Calculated properties

crystal; space group; functional; result
Fe2Ni3Ir2; C2/m; r2SCAN with spin–orbit coupling; "MAE/V 2.63 MJ/m³; magnetic anisotropy energy (MAE) 0.28 meV per magnetic atom; magnetocrystalline anisotropy field μ₀H_A 5.6 T; magnetic hardness parameter κ 1.54; upper limit of the energy product 279 kJ/m³; total spin magnetisation (μ₀M_spin) 1.18 T"
tetragonal FePd₂Ag intermetallic; P4/mmm; r2SCAN with spin–orbit coupling; "MAE/V -1.05 MJ/m³; magnetic anisotropy energy (MAE) -0.39 meV per magnetic atom; total spin magnetisation (μ₀M_spin) 0.76 T"
tetragonal TiFePt₂ intermetallic; P4/mmm; r2SCAN with spin–orbit coupling; "MAE/V 1.30 MJ/m³; magnetic anisotropy energy (MAE) 0.46 meV per magnetic atom; magnetocrystalline anisotropy field μ₀H_A 8.2 T; magnetic hardness parameter κ 3.21; upper limit of the energy product 31 kJ/m³; total spin magnetisation (μ₀M_spin) 0.40 T"
tetragonal vanadium sulfide V₅S₄; I4/m; r2SCAN with spin–orbit coupling; "MAE/V -0.082 MJ/m³; magnetic anisotropy energy (MAE) -0.014 meV per magnetic atom"